Calculated properties

Formula & Symmetry & Theory & Result \\
\hline
Sr2YZn6 & P6/mmm & r²SCAN & C11 84.3 GPa; C12 43.4 GPa; C13 37.4 GPa; C33 48.9 GPa; C44 21.5 GPa \\
CuGa$_2$Se$_3$Cl & Cm & r²SCAN+rVV10 & formation energy relative to the convex hull 31 meV/atom; E$_{coh}$ 3.54 eV per atom; crystallographic density D$_x$ 4.79 g/cm^3 \\